First-principles data

We ran r2SCAN meta-GGA on Sc2AuAg3 (P4mm) and found that its unit cell volume (6 atoms) is 110.9 Å³.
When Sr2PdO4 (Cmmm, orthorhombic) is calculated with SevenNet-l3i5 (machine-learned potential), the conventional cell volume is 242.4 Å³ and the number of atoms in the cell is 14.
When beta-GaSe (P63/mmc) is calculated with PET-OMat-S+D3(BJ) (machine-learned potential), the unit-cell volume (8 atoms) is 196.4 Å³.
When Li2CaGeO4 (I-42m, tetragonal) is calculated with r2SCAN+rVV10, the volume of the conventional unit cell is 171.2 Å³ and the number of formula units Z is 2.
We ran r2SCAN meta-GGA on HfPd4In3 (I4/mmm, tetragonal) and found that its unit cell volume is 280.5 Å³ and its number of formula units Z is 2.
We ran r2SCAN+rVV10 on NaCl-type KH and found that its unit cell volume (Z = 4) is 177.4 Å³.
When ordered ZnS0.75Te0.125Se0.125 (Pm, monoclinic) is calculated with SevenNet-0 (machine-learned potential), the cell volume is 347.0 Å³ and the number of atoms in the cell is 16.
When RbCl (Pm-3m) is calculated with r2SCAN+rVV10, the unit-cell volume is 58.68 Å³ and the number of formula units Z is 1.
We ran DFT (PBE) on Li6MgCl8 Suzuki phase and found that its unit cell volume is 1127 Å³ and its number of atoms in the cell is 60.
We ran DFT (PBEsol) on Al2B3P5 (R3m) and found that its conventional cell volume (hexagonal axes) is 445.9 Å³ and its number of atoms in the cell is 30.
When LaTiNO2 (Pmma, orthorhombic) is calculated with r2SCAN meta-GGA, the volume of the conventional unit cell is 123.1 Å³ and the number of atoms in the cell is 10.
When Cu2GeSTe2 (Cm, monoclinic) is calculated with DFT (PBEsol), the volume of the unit cell (12 atoms) is 278.5 Å³.
We ran HSE06 hybrid DFT on Sr2SnSb2 (Cmc2_1, orthorhombic) and found that its unit-cell volume is 694.7 Å³ and its number of atoms in the cell is 20.
When Bi2FeO5 (Cmc2_1, orthorhombic) is calculated with r2SCAN+U+rVV10, the unit-cell volume (Z = 4) is 447.4 Å³ and the volume per atom is 13.98 Å³.
When Hf2ZrGeO8 (R3m, rhombohedral) is calculated with r2SCAN+D3(BJ), the unit cell volume (hexagonal axes, Z = 3) is 372.0 Å³.
When Zr2Ga (I4/mcm) is calculated with DFT (PBE), the unit cell volume (Z = 4) is 245.8 Å³.